[HSE06+D3] Th3P4-type La3Se4: cell volume V = 703.6 Å³, number of formula units Z = 4
[PBE+U] Gd3Cu11B4 [P6/mmm]: cell volume V (18 atoms) = 241.6 Å³
[DFT (PBEsol)] Heusler LuCu2In [Fm-3m]: cell volume V = 267.6 Å³, number of atoms in the cell = 16
[DFT (PBEsol)] Cs2KCoH6 [Fm-3m]: cell volume V = 625.5 Å³, number of formula units Z = 4
[DFT-LDA] MgYAu2 [P4/mmm]: cell volume V (Z = 1) = 77.36 Å³
[r2SCAN meta-GGA] Fe6BC [P21/m]: cell volume V = 156.2 Å³, number of formula units Z = 2
[HSE06 hybrid DFT] Ti2PtCuIn2 [P-6m2]: cell volume V = 101.9 Å³, number of atoms in the cell = 6
[r2SCAN meta-GGA] BaPb2Bi2 [R-3m]: cell volume V (hexagonal axes, Z = 3) = 583.6 Å³
[DFT (PBEsol)] ZrLiSi [P-6m2]: cell volume V (Z = 1) = 47.11 Å³
[PET-OMat-S (machine-learned potential)] SrMgVO4 [I4mm] (remark: doubtful: it relaxed to a cell whose proportions differ from the given one's by over 8%): cell volume V (14 atoms) = 176.5 Å³, volume per atom = 12.60 Å³
[r2SCAN meta-GGA] Sc3Pd2PtSn3 [P-6]: cell volume V = 175.6 Å³, number of atoms in the cell = 9, volume per atom = 19.51 Å³
[rev-vdW-DF2] Sc4Se3Te3 [R-3m]: cell volume V (hexagonal axes) = 798.6 Å³, number of formula units Z = 3
[r2SCAN meta-GGA] Au2TlPb3 [P-4m2]: cell volume V (Z = 1) = 167.8 Å³
[RPBE+D3] ordered In0.5Al0.5As [Pmn21]: cell volume V = 207.7 Å³, number of atoms in the cell = 8
[r2SCAN meta-GGA] Ca3IrGe3 [Cmcm]: cell volume V (28 atoms) = 609.8 Å³
[BEEF-vdW] PtAg3 [P4/mmm]: cell volume V = 70.82 Å³, number of formula units Z = 1, volume per atom = 17.71 Å³
[GAM] ordered AuCd0.5Zn0.5 [P4/mmm]: cell volume V = 74.19 Å³, number of atoms in the cell = 4, volume per atom = 18.55 Å³
[DFT (PBEsol)] Fe5Pt2Ni3 [P2/m]: cell volume V = 119.1 Å³, number of atoms in the cell = 10
[DFT-LDA] rock-salt InN [Fm-3m]: cell volume V = 97.27 Å³, number of formula units Z = 4, volume per atom = 12.16 Å³
[HSE06 hybrid DFT] K2TeI2Br2 [Fmmm]: cell volume V = 1148 Å³, number of atoms in the cell = 28
[DFT (PBE)] Ga2NSb [P3m1]: cell volume V (Z = 2) = 152.1 Å³, volume per atom = 19.02 Å³
[GFN1-xTB (tight binding)] B4P2AsSb [Pmm2]: cell volume V = 106.3 Å³, number of formula units Z = 1
[DFT (PBEsol)] Lu2SbPO8 [P-42m]: cell volume V (Z = 1) = 134.9 Å³
[r2SCAN meta-GGA] In2B3Se3 [P-1]: cell volume V (Z = 4) = 1033 Å³
[HSE03] Ta2PdSi2 [Immm]: cell volume V = 149.9 Å³, number of formula units Z = 2, volume per atom = 14.99 Å³
[DFT (PBEsol)] Cu2TiPd [P4/mmm]: cell volume V = 53.84 Å³, number of formula units Z = 1
[r2SCAN meta-GGA] Sc3Ni8Ga [R3m]: cell volume V (hexagonal axes) = 468.0 Å³, number of atoms in the cell = 36, volume per atom = 13.00 Å³
[WC] Zn2GaBiO6 [R3]: cell volume V (hexagonal axes) = 333.5 Å³, number of atoms in the cell = 30
[r²SCAN+rVV10] GeSi2 [C2221]: cell volume V = 270.1 Å³, number of atoms in the cell = 12
[r²SCAN+SOC] YSc5C2 [C2/m]: cell volume V = 327.3 Å³, number of formula units Z = 2
[HSE06 hybrid DFT] La2AlGa [Amm2]: cell volume V = 233.0 Å³, number of formula units Z = 2
[r2SCAN meta-GGA] ZrRuGe [Ima2]: cell volume V = 593.6 Å³, number of atoms in the cell = 36